ScCrF5 in C2/m / PBEsol / highest magnetic moment on any atom 2.92 μB / magnetization 0.00 T / FM stabilisation energy against the most favourable competing order -1 meV per magnetic atom
GdCoNi3B in P6/mmm / r2SCAN / highest magnetic moment on any atom 7.16 μB / magnetization 0.00 T / magnitude of the spin polarization at the Fermi level 0.0 % / FM stabilisation energy against the most favourable competing order -50 meV per magnetic atom
Li4SbO5 in P-1 / PBE / highest magnetic moment on any atom 0.29 μB / magnetization 0.12 T / magnitude of the spin polarization at the Fermi level 100 % / FM stabilisation energy against the most favourable competing order 7 meV per magnetic atom
LiMn3Pd2Sb3 in I-4m2 / PBE / highest magnetic moment on any atom 4.03 μB / magnetization 0.84 T / magnitude of the spin polarization at the Fermi level 44 % / FM stabilisation energy against the most favourable competing order 32 meV per magnetic atom
Ca3Ni8Ag in R3m / r2SCAN / highest magnetic moment on any atom 0.41 μB / magnetization 0.17 T / magnitude of the spin polarization at the Fermi level 40 % / FM stabilisation energy against the most favourable competing order 9 meV per magnetic atom
Ag2CoI4 in I-42m / r2SCAN+U+rVV10 / highest magnetic moment on any atom 2.58 μB / magnetization 0.00 T / FM stabilisation energy against the most favourable competing order -2 meV per magnetic atom
manganese ferrite in I-42d / r2SCAN+U / highest magnetic moment on any atom 4.01 μB / magnetization 0.00 T / FM stabilisation energy against the most favourable competing order -258 meV per magnetic atom [observed: MnFe2O4 (spinel, Fd-3m): ordered moment = 4.6 μB (for Mn, 4.2 K, tetrahedral A site, neutron diffraction), saturation magnetisation = 0.515 T (290 K)]
CaLaFe2O6 in Pmn2_1 / r2SCAN / highest magnetic moment on any atom 3.73 μB / magnetization 0.40 T / magnitude of the spin polarization at the Fermi level 19 % / FM stabilisation energy against the most favourable competing order -49 meV per magnetic atom
Cr3F8 in P2 / r2SCAN / highest magnetic moment on any atom 3.00 μB / magnetization 0.32 T / FM stabilisation energy against the most favourable competing order -8 meV per magnetic atom
MnNi2As in Fm-3m / r2SCAN / highest magnetic moment on any atom 3.76 μB / magnetization 1.05 T / magnitude of the spin polarization at the Fermi level 19 % / FM stabilisation energy against the most favourable competing order 62.3 meV per magnetic atom